DFT results

MS-PBEl run on TiNbCr4 in F-43m finished: unit-cell volume (24 atoms) = 320.5 Å³
PET-OMat-S+D3(BJ) (machine-learned potential) run on AgCuSc2Se4 in No. 8 finished: volume of the conventional unit cell = 340.2 Å³, number of formula units Z = 2, volume per atom = 21.26 Å³
PBE run on Ag5IO6 in No. 167 finished: volume of the conventional unit cell (hexagonal axes, 72 atoms) = 1027 Å³
vdW-DF2 run on Zn3N2 in No. 167 finished: unit cell volume (hexagonal axes, 30 atoms) = 374.4 Å³, volume per atom = 12.48 Å³
PBEsol run on VRh in Cmmm finished: conventional cell volume = 105.2 Å³, number of formula units Z = 4
SevenNet-l3i5 (machine-learned potential) run on NiCoIrSi6 in No. 44 finished: unit cell volume = 249.3 Å³, number of formula units Z = 2
r²SCAN+rVV10 run on Sb6Te2Se in No. 164 finished: unit cell volume = 298.4 Å³, number of formula units Z = 1, volume per atom = 33.16 Å³
PBEsol run on NaNCO in No. 160 finished: unit-cell volume (hexagonal axes) = 170.2 Å³, number of atoms in the cell = 12